Q: What does DFT (r2SCAN) give for La7Pd3 (P63mc)?
A: The vibrational free energy at 50 K is 12 meV/atom, the vibrational free energy at 100 K is 2 meV/atom, the vibrational free energy at 200 K is -34 meV/atom, the vibrational free energy at 298 K is -83 meV/atom, the vibrational free energy at 600 K is -275 meV/atom and the vibrational free energy at 1000 K is -591 meV/atom.